CrPO5 (space group Cc), Mo substituting for Cr, 1 in 4; r²SCAN; net spin moment of the cell: 4 μB; largest spin moment on one atom: 1.606 μB